Crystal	Symmetry	Theory	Remark	Total spin moment [μB per formula unit]
HfRhBi	F-43m	r2SCAN+rVV10	-	0.00
NaLiMnBr2Cl2	Pm, #6	r²SCAN	another spin order may be lower	5.00
NaSi2P3	Cmc21, #36	r2SCAN+rVV10	-	0.00
Cu2SiS3	Imm2	r²SCAN	-	0.00
MnCrSe2	Pnnm, #58	r²SCAN	the magnetic order is undecided	1.0
Rb3SrMn2F9	P-3m1	r2SCAN+U	-	0.00
CrO2	Pnma	r2SCAN+U	-	2.00
MgRu2O8	P1, #1	r2SCAN+rVV10	-	2.00
Fe5Pd4Pt	P4/mmm, #123	r²SCAN	another spin order may be lower	17.35
InGaSe2	R3m	HSE06+D3	-	0.00
TiN	Pm-3m, #221	r²SCAN	doubtful: two programs disagree under PBEsol	0.28
ScTa3Os2Pt2	P4/mmm, #123	GGA-PBE	-	0.00
LaNi2Al5	Immm	GGA-PBE	-	0.00
NiCo(SeO3)2	P21/c, #14	r²SCAN	-	0.00
Sn3O2Br2	C2/m, #12	r2SCAN+rVV10	-	0.00
Ta2WTe6	C2/m, #12	r2SCAN+rVV10	-	0.00
Sr2Mg2CuAs3	P63/mmc, #194	r2SCAN+rVV10	-	0.00
SrCaMnSeO6	I-4, #82	GGA-PBEsol	not the ground state	3.0
Mn2Sn3	C2/m, #12	r²SCAN	-	0.00
Fe2GeO5	P1, #1	r2SCAN+U	-	5.00
PuCl3	P63/mmc, #194	LDA	another spin order may be lower	5.0
GdSn	Pm-3m	GGA-PBEsol	another spin order may be lower	7.20
HfMnZn2	P3m1, #156	r²SCAN	-	2.67
CsUF5	Imma, #74	r2SCAN+U	-	0.00